DFT results

Crystal & Symmetry & Case & Theory & Formation energy with Fermi level in mid gap [eV] \\
\hline
In₇AlAs₈ & F4̄3m, #216 & substitutional Si on the Al site (Si_Al), in the growth that favours it most & r2SCAN+rVV10 with HSE06 band edges & 0.22 \\